P2S7 [P2_1/c] was studied in r²SCAN+rVV10, where its highest phonon frequency ω_max equals 721 cm-1, its average phonon frequency equals 279 cm-1, its TD derived from the average phonon frequency equals 536 K, its largest phonon DOS gap equals 122 cm-1, its vibrational zero-point energy equals 51.9 meV per atom and its heat capacity per unit mass at constant volume and 298 K equals 0.651 J/(g K).
Within r²SCAN+rVV10, BaNbS4 [C2/c] (remark: has imaginary modes; may be too low, without LO-TO splitting) is found to have a highest phonon frequency ω_max of 515 cm-1.
Within r2SCAN meta-GGA, KHTeOF4 [P2_1] is found to have a highest phonon frequency ω_max of 3490 cm-1, a highest zone-center longitudinal optical phonon frequency of 3489 cm-1, an average phonon frequency of 429 cm-1, a TD derived from the average phonon frequency of 823 K, a largest phonon DOS gap of 2300 cm-1 and a vibrational zero-point energy of 79.8 meV per atom.
Mg2Au [Pnma] was studied in r2SCAN meta-GGA, where its highest phonon frequency ω_max equals 292 cm-1.
Within r2SCAN meta-GGA, In6IrO12 [R-3] is found to have a highest phonon frequency ω_max of 732 cm-1, an average phonon frequency of 334 cm-1, a TD derived from the average phonon frequency of 641 K, a largest phonon DOS gap of 30 cm-1, a vibrational zero-point energy of 62.1 meV per atom and a heat capacity per unit mass at constant volume and 298 K of 0.347 J/(g K).
monoclinic PrNbO4 was studied in r2SCAN meta-GGA, where its highest phonon frequency ω_max equals 837 cm-1, its highest zone-center longitudinal optical phonon frequency equals 837 cm-1, its average phonon frequency equals 350 cm-1, its TD derived from the average phonon frequency equals 672 K, its largest phonon DOS gap equals 106 cm-1 and its vibrational zero-point energy equals 65.1 meV per atom.
Within r2SCAN meta-GGA, Al4TiO8 [C2/m] is found to have a highest phonon frequency ω_max of 928 cm-1, a highest zone-center longitudinal optical phonon frequency of 928 cm-1, an average phonon frequency of 475 cm-1, a TD derived from the average phonon frequency of 911 K, a largest phonon DOS gap of 0 cm-1 and a vibrational zero-point energy of 88.3 meV per atom.
Within r2SCAN meta-GGA, Cr3C [Pnma] is found to have a highest phonon frequency ω_max of 676 cm-1, an average phonon frequency of 324 cm-1, a TD derived from the average phonon frequency of 622 K, a largest phonon DOS gap of 119 cm-1, a vibrational zero-point energy of 60.3 meV per atom and a heat capacity per unit mass at constant volume and 298 K of 0.478 J/(g K).
Ba3Si2B6O16 [P-1] was studied in r2SCAN meta-GGA, where its highest phonon frequency ω_max equals 1457 cm-1, its highest zone-center longitudinal optical phonon frequency equals 1448 cm-1, its average phonon frequency equals 567 cm-1, its TD derived from the average phonon frequency equals 1088 K, its largest phonon DOS gap equals 103 cm-1 and its vibrational zero-point energy equals 105.4 meV per atom.
Sc2VMoO6 [R3] was studied in r²SCAN+U, where its highest phonon frequency ω_max equals 680 cm-1, its highest zone-center longitudinal optical phonon frequency equals 678 cm-1, its average phonon frequency equals 367 cm-1, its TD derived from the average phonon frequency equals 703 K, its largest phonon DOS gap equals 18 cm-1 and its vibrational zero-point energy equals 68.2 meV per atom.
Within r2SCAN meta-GGA, GdCuO3 [R-3c] is found to have a highest phonon frequency ω_max of 628 cm-1, a highest zone-center longitudinal optical phonon frequency of 625 cm-1, an average phonon frequency of 314 cm-1, a TD derived from the average phonon frequency of 603 K, a largest phonon DOS gap of 14 cm-1 and a vibrational zero-point energy of 58.4 meV per atom.
C5H4CoNO3P [P2_1/c] was studied in r²SCAN+rVV10, where its highest phonon frequency ω_max equals 3251 cm-1, its average phonon frequency equals 932 cm-1, its TD derived from the average phonon frequency equals 1789 K, its largest phonon DOS gap equals 1527 cm-1, its vibrational zero-point energy equals 173.4 meV per atom and its heat capacity per unit mass at constant volume and 298 K equals 0.776 J/(g K).
NaBiF6 [R-3] was studied in r2SCAN meta-GGA, where its highest phonon frequency ω_max equals 598 cm-1, its highest zone-center longitudinal optical phonon frequency equals 598 cm-1, its average phonon frequency equals 253 cm-1, its TD derived from the average phonon frequency equals 485 K, its largest phonon DOS gap equals 239 cm-1 and its vibrational zero-point energy equals 47.0 meV per atom.
Within r2SCAN meta-GGA, Y3Pd2Si3 [Cmcm] is found to have a highest phonon frequency ω_max of 354 cm-1, an average phonon frequency of 180 cm-1, a TD derived from the average phonon frequency of 345 K, a largest phonon DOS gap of 32 cm-1, a vibrational zero-point energy of 33.4 meV per atom and a heat capacity per unit mass at constant volume and 298 K of 0.329 J/(g K).
Sr3FeN3 [Cmcm] was studied in r2SCAN meta-GGA (remark: may be too low, without LO-TO splitting), where its highest phonon frequency ω_max equals 694 cm-1.
Within r2SCAN meta-GGA, LuCuS2 [P3m1] is found to have a highest phonon frequency ω_max of 360 cm-1, a highest zone-center longitudinal optical phonon frequency of 360 cm-1, an average phonon frequency of 184 cm-1, a TD derived from the average phonon frequency of 354 K, a largest phonon DOS gap of 51 cm-1 and a vibrational zero-point energy of 34.3 meV per atom.
Ca4(CN2)N2 [Pnma] was studied in r2SCAN meta-GGA, where its highest phonon frequency ω_max equals 2088 cm-1, its highest zone-center longitudinal optical phonon frequency equals 2088 cm-1, its average phonon frequency equals 389 cm-1, its TD derived from the average phonon frequency equals 746 K, its largest phonon DOS gap equals 719 cm-1 and its vibrational zero-point energy equals 72.3 meV per atom.
Within r²SCAN+U, Ba3Fe2O6 [I4/mmm] is found to have a highest phonon frequency ω_max of 633 cm-1, a highest zone-center longitudinal optical phonon frequency of 627 cm-1, an average phonon frequency of 263 cm-1, a TD derived from the average phonon frequency of 505 K, a largest phonon DOS gap of 57 cm-1 and a vibrational zero-point energy of 49.0 meV per atom.
Within r2SCAN meta-GGA, Co5B16 [Pmma] is found to have a highest phonon frequency ω_max of 1090 cm-1, an average phonon frequency of 545 cm-1, a TD derived from the average phonon frequency of 1045 K, a largest phonon DOS gap of 76 cm-1, a vibrational zero-point energy of 101.3 meV per atom and a heat capacity per unit mass at constant volume and 298 K of 0.661 J/(g K).
ThPdIn [P-62m] was studied in r2SCAN meta-GGA, where its highest phonon frequency ω_max equals 187 cm-1, its average phonon frequency equals 103 cm-1, its TD derived from the average phonon frequency equals 197 K, its largest phonon DOS gap equals 21 cm-1, its vibrational zero-point energy equals 19.1 meV per atom and its heat capacity per unit mass at constant volume and 298 K equals 0.161 J/(g K).
Mg2TaN3 [Cmc2_1] was studied in r2SCAN meta-GGA, where its highest phonon frequency ω_max equals 886 cm-1, its highest zone-center longitudinal optical phonon frequency equals 873 cm-1, its average phonon frequency equals 411 cm-1, its TD derived from the average phonon frequency equals 788 K, its largest phonon DOS gap equals 27 cm-1 and its vibrational zero-point energy equals 76.4 meV per atom.
Ba2ZnAs2 [Cmc2_1] was studied in r²SCAN+rVV10, where its highest phonon frequency ω_max equals 224 cm-1, its highest zone-center longitudinal optical phonon frequency equals 224 cm-1, its average phonon frequency equals 113 cm-1, its TD derived from the average phonon frequency equals 216 K, its largest phonon DOS gap equals 0 cm-1 and its vibrational zero-point energy equals 21.0 meV per atom.
Ba2MnTeSe2 [Pnma] was studied in r²SCAN+rVV10, where its highest phonon frequency ω_max equals 239 cm-1, its average phonon frequency equals 111 cm-1, its TD derived from the average phonon frequency equals 214 K, its largest phonon DOS gap equals 34 cm-1, its vibrational zero-point energy equals 20.7 meV per atom and its heat capacity per unit mass at constant volume and 298 K equals 0.236 J/(g K).
Within r2SCAN meta-GGA, CaMg2Au [Cmcm] is found to have a highest phonon frequency ω_max of 258 cm-1, an average phonon frequency of 153 cm-1, a TD derived from the average phonon frequency of 293 K, a largest phonon DOS gap of 12 cm-1, a vibrational zero-point energy of 28.4 meV per atom and a heat capacity per unit mass at constant volume and 298 K of 0.331 J/(g K).
Within r2SCAN meta-GGA, BaZn(SeO3)2 [P2_1/c] is found to have a highest phonon frequency ω_max of 864 cm-1, a highest zone-center longitudinal optical phonon frequency of 864 cm-1, an average phonon frequency of 326 cm-1, a TD derived from the average phonon frequency of 625 K, a largest phonon DOS gap of 156 cm-1 and a vibrational zero-point energy of 60.6 meV per atom.
Within r2SCAN meta-GGA, SrGeIrO6 [P-31c] is found to have a highest phonon frequency ω_max of 732 cm-1, an average phonon frequency of 376 cm-1, a TD derived from the average phonon frequency of 721 K, a largest phonon DOS gap of 71 cm-1, a vibrational zero-point energy of 69.9 meV per atom and a heat capacity per unit mass at constant volume and 298 K of 0.372 J/(g K).
alpha-BiBr [C2/m] was studied in r²SCAN+rVV10, where its highest phonon frequency ω_max equals 161 cm-1, its highest zone-center longitudinal optical phonon frequency equals 157 cm-1, its average phonon frequency equals 85 cm-1, its TD derived from the average phonon frequency equals 163 K, its largest phonon DOS gap equals 0 cm-1 and its vibrational zero-point energy equals 15.8 meV per atom.
Rb3OI [P6_3/mmc] was studied in r²SCAN+rVV10, where its highest phonon frequency ω_max equals 320 cm-1, its average phonon frequency equals 102 cm-1, its TD derived from the average phonon frequency equals 195 K, its largest phonon DOS gap equals 54 cm-1, its vibrational zero-point energy equals 18.9 meV per atom and its heat capacity per unit mass at constant volume and 298 K equals 0.303 J/(g K).